[DFT (PBEsol)] rutile VO2: total magnetic moment per formula unit = 1.0 μB
[r²SCAN+rVV10] monoclinic lithium magnesium arsenide (Li2MgAs2) (space group Cm, #8): magnetic moment = 0.00 μB per formula unit
[r²SCAN+rVV10] orthorhombic tantalum telluride (TaTe2) (space group Fmm2, #42): total magnetic moment = 0.00 μB/formula unit
[r²SCAN+rVV10] K3Cr2P3S12 (space group P21/c) (remark: in its own antiferromagnetic order): magnetic moment = 0.00 μB per formula unit